Computed values

When Rh<sub>3</sub>Mg<sub>2</sub>Sb [Cmmm, No. 65] is calculated with DFT (r2SCAN), the average Bader charge of Mg is 1.60 e, the average Bader charge of Rh is -1.21 e and the average Bader charge of Sb is 0.44 e. We ran DFT (r2SCAN) on Ba2YTaO6 [I4/m] and found that its average Bader charge of Ba is 1.58 e, its average Bader charge of Y is 2.21 e, its average Bader charge of Ta is 3.00 e and its average Bader charge of O is -1.40 e. When K5SbO4F2 [Amm2] is calculated with DFT (r2SCAN), the average Bader charge of K is 0.86 e, the average Bader charge of Sb is 2.74 e, the average Bader charge of O is -1.32 e and the average Bader charge of F is -0.88 e. We ran r2SCAN+rVV10 on C<sub>14</sub>H<sub>18</sub>N<sub>2</sub>OS [P-1, No. 2] and found that its average Bader charge of C is 0.18 e, its average Bader charge of H is 0.07 e, its average Bader charge of O is -1.22 e, its average Bader charge of N is -1.33 e and its average Bader charge of S is -0.01 e. We ran DFT (r2SCAN) on CuSrSi<sub>2</sub> [Pnma, No. 62] and found that its average Bader charge of Sr is 1.34 e, its average Bader charge of Cu is -0.20 e and its average Bader charge of Si is -0.57 e. We ran r2SCAN+U on BaFe4O7 [P63/m] and found that its average Bader charge of Ba is 1.64 e, its average Bader charge of Fe is 1.85 e and its average Bader charge of O is -1.29 e. We ran DFT (r2SCAN) on Sr2ZnUS5 [Cmc21] and found that its average Bader charge of Sr is 1.56 e, its average Bader charge of Zn is 0.90 e, its average Bader charge of U is 2.09 e and its average Bader charge of S is -1.22 e. When SrLaNi2P2 [P-3m1] is calculated with DFT (r2SCAN), the average Bader charge of Sr is 1.39 e, the average Bader charge of La is 1.57 e, the average Bader charge of Ni is -0.27 e and the average Bader charge of P is -1.21 e. When Na2TiCl4 [Pbam] is calculated with r2SCAN+U, the average Bader charge of Na is 0.89 e, the average Bader charge of Ti is 1.54 e and the average Bader charge of Cl is -0.83 e. We ran DFT (r2SCAN) on Mn<sub>5</sub>P<sub>4</sub> [I4/m, No. 87] and found that its average Bader charge of Mn is 0.79 e and its average Bader charge of P is -0.99 e. When PtBa<sub>3</sub>As<sub>4</sub> [Immm, No. 71] is calculated with r2SCAN+rVV10, the average Bader charge of Ba is 1.30 e, the average Bader charge of Pt is -0.59 e and the average Bader charge of As is -0.83 e. We ran DFT (r2SCAN) on Mn<sub>2</sub>Mg<sub>3</sub>Y<sub>4</sub> [P2/m, No. 10] and found that its average Bader charge of Y is 1.07 e, its average Bader charge of Mg is -0.09 e and its average Bader charge of Mn is -2.01 e. We ran DFT (r2SCAN) on Ga<sub>16</sub>Co<sub>3</sub> [Ccce, No. 68] and found that its average Bader charge of Co is -0.51 e and its average Bader charge of Ga is 0.10 e. We ran r2SCAN+rVV10 on CuBiBa<sub>2</sub>S<sub>5</sub> [Cmc2<sub>1</sub>, No. 36] and found that its average Bader charge of Ba is 1.48 e, its average Bader charge of Bi is 1.36 e, its average Bader charge of Cu is 0.68 e and its average Bader charge of S is -1.00 e. When NiTa<sub>2</sub>Si [Amm2, No. 38] is calculated with DFT (r2SCAN), the average Bader charge of Ta is 1.07 e, the average Bader charge of Ni is -1.23 e and the average Bader charge of Si is -0.91 e. When Pd<sub>6</sub>MnW [P4/mmm, No. 123] is calculated with DFT (r2SCAN), the average Bader charge of W is 1.16 e, the average Bader charge of Mn is 0.93 e and the average Bader charge of Pd is -0.35 e. When GaIn<sub>2</sub>Zn<sub>2</sub> [P4/mbm, No. 127] is calculated with DFT (r2SCAN), the average Bader charge of Zn is -0.12 e, the average Bader charge of In is 0.19 e and the average Bader charge of Ga is -0.15 e. When In<sub>2</sub>ZnY<sub>2</sub> [C2/m, No. 12] is calculated with DFT (r2SCAN), the average Bader charge of Y is 1.55 e, the average Bader charge of Zn is -0.67 e and the average Bader charge of In is -1.21 e. We ran r2SCAN+U on MoZnLa<sub>2</sub>O<sub>6</sub> [P-1, No. 2] and found that its average Bader charge of La is 2.14 e, its average Bader charge of Zn is 1.38 e, its average Bader charge of Mo is 2.28 e and its average Bader charge of O is -1.32 e. We ran r2SCAN+rVV10 on C<sub>14</sub>H<sub>8</sub>Br<sub>2</sub>O<sub>2</sub> [P2<sub>1</sub>2<sub>1</sub>2, No. 18] and found that its average Bader charge of C is 0.12 e, its average Bader charge of H is 0.10 e, its average Bader charge of O is -1.16 e and its average Bader charge of Br is -0.08 e. When InAu<sub>3</sub>Ba<sub>6</sub> [P2<sub>1</sub>/m, No. 11] is calculated with DFT (r2SCAN), the average Bader charge of Ba is 1.09 e, the average Bader charge of Au is -1.59 e and the average Bader charge of In is -1.76 e. When CrCa<sub>2</sub>O<sub>4</sub> [Pna2<sub>1</sub>, No. 33] is calculated with r2SCAN+U, the average Bader charge of Ca is 1.60 e, the average Bader charge of Cr is 1.94 e and the average Bader charge of O is -1.28 e. We ran r2SCAN+rVV10 on AgLaBr<sub>4</sub> [C2/m, No. 12] and found that its average Bader charge of Ag is 0.51 e, its average Bader charge of La is 2.00 e and its average Bader charge of Br is -0.63 e. We ran DFT (r2SCAN) on anhydrite (CaSO4) [Cmcm] and found that its average Bader charge of Ca is 1.69 e, its average Bader charge of S is 4.10 e and its average Bader charge of O is -1.45 e. When Rb<sub>6</sub>I<sub>5</sub> [C2/m, No. 12] is calculated with r2SCAN+rVV10, the average Bader charge of Rb is 0.79 e and the average Bader charge of I is -0.84 e. We ran DFT (r2SCAN) on Cr<sub>3</sub>W [Fm-3m, No. 225] and found that its average Bader charge of W is -0.72 e and its average Bader charge of Cr is 0.24 e. When GaAuHf<sub>4</sub>N<sub>2</sub> [P-6m2, No. 187] is calculated with DFT (r2SCAN), the average Bader charge of Hf is 1.66 e, the average Bader charge of Au is -1.51 e, the average Bader charge of Ga is -1.12 e and the average Bader charge of N is -2.01 e. When C<sub>15</sub>H<sub>14</sub>F<sub>3</sub>N<sub>3</sub>O<sub>3</sub> [P-1, No. 2] is calculated with r2SCAN+rVV10, the average Bader charge of C is 0.58 e, the average Bader charge of O is -1.18 e, the average Bader charge of N is -1.30 e and the average Bader charge of F is -0.68 e. When BiCuPd<sub>4</sub> [C2/m, No. 12] is calculated with DFT (r2SCAN), the average Bader charge of Pd is -0.22 e, the average Bader charge of Cu is 0.24 e and the average Bader charge of Bi is 0.64 e. We ran DFT (r2SCAN) on Ni<sub>2</sub>Sr<sub>5</sub>Sb [I4/mcm, No. 140] and found that its average Bader charge of Sr is 1.16 e, its average Bader charge of Ni is -1.77 e and its average Bader charge of Sb is -2.23 e. When ZrCrAl6 [P4/mmm] is calculated with DFT (r2SCAN), the average Bader charge of Zr is 0.81 e, the average Bader charge of Cr is -0.19 e and the average Bader charge of Al is -0.10 e. When Pd4InSi [Pnma] is calculated with DFT (r2SCAN), the average Bader charge of Pd is -0.39 e, the average Bader charge of In is 0.66 e and the average Bader charge of Si is 0.91 e.